Ti3MoC4 in I4/mmm was studied in HISS, where its cell volume V (Z = 2) equals 157.0 Å³.
Within DFT-PBEsol, Si2GeSn in Fmm2 is found to have a unit-cell volume of 403.7 Å³, a number of formula units Z of 4 and a volume per atom of 25.23 Å³.
Within DFT (r2SCAN), Y₅In₂Ga₂ in Cmce, #64 is found to have a unit-cell volume (36 atoms) of 963.7 Å³.
Within DFT (r2SCAN), TaWMo₂Si₂Ge₆ in Imm2, #44 is found to have a volume of the unit cell of 357.8 Å³, a number of atoms in the cell of 24 and a volume per atom of 14.91 Å³.
Ca₂Al₂Se₅ in P3̄m1, #164 was studied in r2SCAN+D3(BJ), where its volume of the conventional unit cell equals 230.6 Å³, its number of atoms in the cell equals 9 and its volume per atom equals 25.62 Å³.
CuPtAl₂ in Cmmm, #65 was studied in vdW-DF-cx, where its conventional cell volume (8 atoms) equals 110.5 Å³ and its volume per atom equals 13.81 Å³.
Sr₂BiFeO₆ in Cmc2₁, #36 was studied in r2SCAN+U, where its volume of the conventional unit cell equals 652.8 Å³, its number of formula units Z equals 4 and its volume per atom equals 16.32 Å³.
Na₂BaAgCd₂P₃ in C222₁, #20 was studied in DFT (r2SCAN), where its unit cell volume (Z = 4) equals 888.1 Å³ and its volume per atom equals 24.67 Å³.
Within DFT (r2SCAN), Nb₆WPt in I4/mmm, #139 is found to have a unit cell volume of 277.5 Å³, a number of atoms in the cell of 16 and a volume per atom of 17.34 Å³.
Within DFT-PBE, LaScH₆ in R3̄m, #166 is found to have a cell volume V (hexagonal axes) of 212.3 Å³ and a number of atoms in the cell of 24.
Within DFT (r2SCAN), MoFe₂ZnN in P4/mmm, #123 is found to have a cell volume V of 59.55 Å³ and a number of formula units Z of 1.
Within DFT (r2SCAN), WZnAl₂ in I4̄m2, #119 is found to have a cell volume of 115.9 Å³, a number of formula units Z of 2 and a volume per atom of 14.49 Å³.
cotunnite-type calcium fluoride was studied in r2SCAN+rVV10, where its conventional cell volume equals 145.0 Å³ and its number of formula units Z equals 4.
Within r2SCAN+rVV10, CaIrSi₃ in I4mm, #107 is found to have a unit cell volume (10 atoms) of 171.7 Å³ and a volume per atom of 17.17 Å³.
Within r2SCAN+rVV10, CsCdAs in P4/nmm, #129 is found to have a cell volume V (6 atoms) of 185.0 Å³.
Within PBE+U, Mn₂BiGaO₅ in P6₃/mmc, #194 is found to have a unit cell volume of 255.4 Å³ and a number of formula units Z of 2.
Within DFT-PBEsol, 2-manganese tetraphosphide is found to have a cell volume (10 atoms) of 141.7 Å³ and a volume per atom of 14.17 Å³.
Within DFT (r2SCAN), Zr₃Ta₂C₅ in R3̄m, #166 is found to have a volume of the conventional unit cell (hexagonal axes, 30 atoms) of 365.7 Å³.
LaTlSSe in P-6m2 was studied in DFT-PBEsol, where its unit cell volume equals 235.2 Å³, its number of atoms in the cell equals 8 and its volume per atom equals 29.40 Å³.
Ga₂S₃ (gallium(III) sulfide) in R3̄c, #167 was studied in MACE-MPA-0 (machine-learned potential), where its unit cell volume (hexagonal axes) equals 565.2 Å³ and its number of formula units Z equals 6.
Within r2SCAN+U, NaNi₃(CO₃)₄ in R32, #155 is found to have a volume of the unit cell (hexagonal axes) of 589.2 Å³ and a number of formula units Z of 3.
Within r2SCANh, HgSc2O4 in C2/m is found to have a cell volume V (Z = 4) of 349.2 Å³.
Within GFN1-xTB (tight binding), W₂TiMoSe₈ in Pmm2, #25 (remark: doubtful: it relaxed to a cell whose proportions differ from the given one's by over 8%) is found to have a unit-cell volume of 227.8 Å³ and a number of formula units Z of 1.
Within DFT-PBE, Si2N2O in Cmc21 is found to have a cell volume of 245.6 Å³ and a number of atoms in the cell of 20.